* MgGeP2 (100)/AlP (100) interface, coincidence cell 2: HSE06 (remark: not checked against measurements) valence-band offset (MgGeP2 minus AlP) 0.19 eV, conduction-band offset (MgGeP2 minus AlP) 0.01 eV
* InGaO3 (0001)/LaYO3 (110) interface: r²SCAN+rVV10 with HSE06 band edges valence-band offset (InGaO3 minus LaYO3) -1.09 eV, conduction-band offset (InGaO3 minus LaYO3) -4.15 eV